CrNiSi (Pnma, orthorhombic), double counting: fixed, bands: r2scan, kelvin: 600; r2SCAN+DMFT at 600 K with a fixed double counting; magnetic-ion share of the DMFT DOS at the gap edge where that share is smaller (0 if gapless or if a wide band sets the gap) 0.00 %
Ti3SiC2(0001)/SiS2(100) stack; r2SCAN+rVV10; shortest interfacial contact distance 2.32 Å; interface dipole 0.0605 eV
TaVC (P3m1); DFT-r2SCAN; modulus of elasticity in shear 126 GPa; E-modulus 323 GPa
K4(H2P2O7)2·H2O (C2/c, monoclinic); DFT-HSE06; calculated E_gap 7.12 eV
ScAlNb2O8 (Cm, monoclinic), neutral Nb self-interstitial, 36 atoms/cell; PBEsol+DMFT; largest long-lived d-shell local moment in the paramagnetic state 0.741 μ_B; largest instantaneous d-shell moment m_inst 1.560 μ_B
C22H12N2O2S (P-1), at 0.5 GPa; rVV10; min. optical phonon freq. at Γ (imag. as negative) 36.56 cm⁻¹
CaZr2TeO8 (Cmmm, orthorhombic); DFT-r2SCAN; convex hull distance ΔE_hull 63 meV per atom; atomisation energy per atom 6.00 eV/atom; density ρ 5.16 g/cm3; ΔHf (incl. SOC) -2.788 eV/atom
In(101) contact to LaRhO3(110); r2SCAN+rVV10 with HSE06 band edges (remark: this method failed a lab check: a barrier's change between two metals on one substrate); n-type barrier height 0.603 eV; p-type barrier height 1.54 eV